Computed values

crystal; symmetry; method; threshold energy for direct absorption of 1 per micrometer [eV]; computed absorption onset relative to the band gap [eV]; threshold energy for direct absorption of 10 per micrometer [eV]; absorption coefficient at 589 nm from direct transitions [per μm]; limiting efficiency of a 0.5-micrometre-thick solar cell based on the direct absorption spectrum [%]
NaLiZnS2; #156; r2SCAN shifted to the HSE06 gap; 3.14; 0.08; 4.43; 0.00; 3.0
BaO6H4; #1; r2SCAN shifted to the HSE06 gap; 5.40; 0.24; 7.74; 0.00; 0.0